[r²SCAN] spinel MnSc2Se4: ratio of bulk to shear moduli (K/G) = 2.73, longitudinal elastic wave velocity (vl) = 4.64 km s⁻¹, vt = 2.30 km s⁻¹, average speed of sound = 2.58 km s⁻¹, Debye temperature = 264 K, amorphous limit of the lattice thermal conductivity = 0.61 W m-1 K-1
[r2SCAN+rVV10 with HSE06 band edges] Fm-3m MgO(100) on I-43m Li3NbO4(100): ΔEv (MgO relative to Li3NbO4) = 0.711 eV, ΔEc (MgO relative to Li3NbO4) = 1.92 eV
[r²SCAN] Nb3MoGa (Imma): ⟨q_Bader⟩(Nb) = 0.42 e, ⟨q_Bader⟩(Mo) = -0.51 e, ⟨q_Bader⟩(Ga) = -0.75 e
[r²SCAN] LuCu6N8 (Fm-3m, no. 225), at the lattice parameters of LuCu6O8: mean nearest-neighbour distance = 1.928 Å, average distance from the N site to its 3 nearest neighbors = 1.899 Å
[r²SCAN] La2YMg6 (P6/mmm), (11-20) surface, ending in 3 Mg over La2Y: surface energy = 0.9 J/m²
[r2SCAN+rVV10] amorphous Si45N21C18H16 at 2.093 g/cm³ (remark: a learned potential made the glass; this method failed its lab check; its conductivities tend to be low): thermal conductivity (Allen-Feldman, 300 K) = 0.722 W m-1 K-1, thermal diffusivity κ/(ρc) at 300 K = 0.444 mm²/s
[MGGAC] PrNi5 (P6/mmm, no. 191) (remark: doubtful: the cells may differ in a second way, such as a distortion that only some of them made, so their differences needn't come from the stated change): density of states within about 0.2 eV of the Fermi energy = 0.700 states/eV per atom
[r²SCAN] Sc2Fe (I4/mcm, no. 140), non-spin-polarized: volumetric mass density = 4.38 g/cm^3, cohesive energy per atom = 4.07 eV atom⁻¹, N(EF) = 0.908 per eV per atom
[GGA-PBEsol] InAl3NSb3 (R3m, no. 160): frequency of the lowest Γ-point optical mode (negative values denote imaginary frequencies) = 34.35 cm-1
[r²SCAN] Co6AlSi (P4/mmm, no. 123): g(EF) = 0.41 per eV per atom
[r2SCAN+rVV10] AgSnTeSe4 (Imma, no. 74): Ag 4d PDOS at EF (states/eV/Ag atom) = 0.054, Sn 5s PDOS at EF (states/eV/Sn atom) = 0.59, Sn 5p PDOS at EF (states/eV/Sn atom) = 0.022, Te 5s PDOS at EF (states/eV/Te atom) = 0.007, Te 5p PDOS at EF (states/eV/Te atom) = 0.24, Se 4p PDOS at EF (states/eV/Se atom) = 0.38
[r²SCAN] Cu2CdSnSeS3 (Cm, no. 8): S a-axis RMS displacement at 298 K = 0.107 Å, root mean square displacement (RMSD) of S along the crystallographic b axis at 298 K = 0.103 Å, rms vibrational amplitude of sulfur in the c direction at 298 K = 0.104 Å
[r²SCAN] MgSiAsP (Cc, no. 9): VB1–VB2 splitting = 0.22 eV
[r2SCAN+rVV10] tetragonal BaNb4O6(100)/tetragonal Ti5Te4(110): separation work = 1.27 J/m², minimum interfacial distance = 2.17 Å, contact potential difference Φ(BaNb4O6) − Φ(Ti5Te4) = -0.57 eV
[r²SCAN] TlV2SbO8 (Pnma): Bader volume averaged over Tl sites = 28.9 Å³, Bader volume averaged over V sites = 7.5 Å³, Bader volume averaged over Sb sites = 8.8 Å³, Bader volume averaged over O sites = 15.7 Å³
[PBE0] alpha-Al2O3 (R-3c), C on Al's site next to Ge on Al's site (remark: C_Al–Ge_Al(-4) can rearrange into a lower defect; C_Al–Ge_Al(-4) has rearranged away from the named sites; the host may rearrange around C_Al–Ge_Al(-4); C_Al–Ge_Al(-4) may not be converged; the host may rearrange around C_Al(-3)): E_bind for (C_Al-Ge_Al)^{-4} formed from C_Al^{-3} + Ge_Al^{-1} (positive if bound) = 1.22 eV
[r2SCAN+U] LiVPO4 (Cmcm, no. 63), temperature: 300 K: median mean free path of heat-carrying phonons = 41 nm, median vg of heat-carrying phonons = 3.9 km s⁻¹, thermal-conductivity-weighted median phonon lifetime = 9.6 ps
[r²SCAN] NaTbP2S6 (P-1, no. 2): average vibrational frequency of the sodium atoms = 112 cm-1, average vibrational frequency of the terbium atoms = 99 cm-1, average vibrational frequency of the phosphorus atoms = 418 cm-1, average vibrational frequency of the sulfur atoms = 243 cm-1
[HSE] AlGaN2 (R3m): theoretical energy gap = 3.9 eV
[r2SCAN with HSE06 band edges] ordered inverse spinel zinc orthostannate (P4122, no. 91), Sn-on-Zn antisite defect, at (0, 0.22, 0) on Wyckoff site 4a, growth optimized to form this defect (remark: further charges may be stable): ΔEf(q = +2) with the Fermi energy at the VBM = -4.97 eV, ΔEf(q = +1) with the Fermi energy at the VBM = -1.82 eV
[r²SCAN] Sc6ZnP2S3 (C2/m, no. 12): unscreened Drude ħω_p = 2.49 eV, minimum principal-axis bare plasma energy ħω_p,min = 2.19 eV, ħω of the lowest plasmon = 18.06 eV, Q_LSP (−ε′/ε″) at 633 nm = 0.15, solar absorptance of an opaque sample = 52 %, daylight transmission at 10 nm thickness = 50 %
[r²SCAN] CeY2Fe9 (R-3m, no. 166): average volume per atom = 16 Å³ per atom
[r²SCAN] Ba3PtO5 (P4/mbm, no. 127): absolute local spin moment on Pt including SOC = 0.54 μB, absolute local spin moment on O including SOC = 0.20 μB, total spin magnetization with SOC = 1.80 μB per formula unit
[r2SCAN+rVV10] α-Ta(110)/cubic antiperovskite Ca3PN(110) (remark: this method failed a lab check: work of separation): separation work = 1.64 J/m²